Computed values

r2SCAN+rVV10 run on AgCd2AlTe4 [I-4, No. 82] finished: total magnetic moment = 0.00 μB per formula unit
r2SCAN run on Mg2SnS4 [Pnma, No. 62] finished: magnetic moment = 0.00 μB per formula unit
r2SCAN run on Sc6Mg2O [Fm-3m, No. 225] finished: net moment = 1.10 μB per formula unit
PBE run on MnNiAs2 [P-3m1, No. 164] (remark: not the ground state) finished: magnetic moment = 2.34 μB per formula unit
r2SCAN run on Ag2Co2O7 [Fd-3m, No. 227] finished: net magnetic moment = 2.95 μB per formula unit
r2SCAN+rVV10 run on NpS4Cl4 [C2/m, No. 12] finished: total magnetic moment per formula unit = 3.01 μB
HSE06 run on Lu3YO6 [Ia-3, No. 206] finished: total spin moment per formula unit = 0.00 μB
r2SCAN run on Fe3Ir4Cu [P4/mmm] (remark: not the ground state) finished: total spin moment = 9.87 μB per formula unit
r2SCAN+rVV10 run on YMgCo2Ni2 [Imm2, No. 44] finished: total magnetic moment per formula unit = 3.38 μB
r2SCAN+rVV10 run on RbHo2Cu3S5 [Cmcm, No. 63] (remark: 4f moments left out) finished: net magnetic moment per formula unit = 0.00 μB
r2SCAN+rVV10 run on lutetium tritelluride (LuTe3) [P21/m, No. 11] finished: total spin moment per formula unit = 0.00 μB
r2SCAN run on Mn17Ge3As4 [P4mm] finished: magnetic moment = 4.95 μB per formula unit
r2SCAN+U run on LiMn3O4 [I-42m, No. 121] finished: net magnetic moment = 0.00 μB/formula unit
LDA run on tau-manganese aluminum [P4/mmm, No. 123] (remark: other calculations of this phase find no net moment) finished: net moment = 2.35 μB per formula unit
r2SCAN run on Ni2Be [I4/mmm, No. 139] (remark: the magnetic order is undecided) finished: total spin moment per formula unit = 0.00 μB
r2SCAN run on LuS2 [P21/c, No. 14] finished: magnetic moment per formula unit = 0.00 μB
r2SCAN run on La4YS4Cl [C2/m, No. 12] finished: magnetic moment per formula unit = 0.00 μB
HSE06 run on Cu3CoSe4 [P-43m, No. 215] (remark: other calculations of this phase find no net moment) finished: total spin moment = 1.25 μB per formula unit
r2SCAN+rVV10 run on Rb2U2VSe6 [C2/m] finished: net magnetic moment = 7.00 μB per formula unit
r2SCAN+SOC run on Co2AuCu [P4/mmm, No. 123] (remark: another spin order may be lower) finished: total magnetic moment = 3.80 μB per formula unit
PBEsol run on NiAu [R-3m] finished: total spin moment = 0.43 μB/formula unit
r2SCAN+rVV10 run on RbAgUS3 [Cmcm, No. 63] (remark: the magnetic order is undecided) finished: net moment per formula unit = 2.00 μB
r2SCAN run on stannite Cu2CdSnSe4 [I-42m] finished: magnetic moment = 0.00 μB/formula unit
r2SCAN run on HfZr2C2 [C2/m] finished: magnetic moment per formula unit = 0.00 μB
r2SCAN run on NbRh7 [Fm-3m, No. 225] finished: magnetic moment = 0.00 μB/formula unit
r2SCAN run on EuCdO2 [R-3m, No. 166] (remark: the magnetic order is undecided) finished: net magnetic moment = 6.9 μB per formula unit
r2SCAN+U run on Na3Cr3GeO8 [R-3m, No. 166] finished: total spin moment = 0.00 μB/formula unit
PBEsol run on CaCe2ZrO6 [R-3] (remark: another spin order may be lower) finished: magnetic moment per formula unit = 2.0 μB
PBE+U run on Sr2CoCr2O6 [I4/mmm] (remark: another spin order may be lower) finished: net magnetic moment = 9.6 μB/formula unit
r2SCAN+rVV10 run on Al3RhO6 [R-3, No. 148] finished: magnetic moment = 0.00 μB per formula unit
PBE+U run on BaEuSi4 [Pnma, No. 62] (remark: another spin order may be lower) finished: magnetic moment per formula unit = 7.00 μB
r2SCAN run on Ba2SrCa [Cmmm, No. 65] finished: total magnetic moment = 0.00 μB per formula unit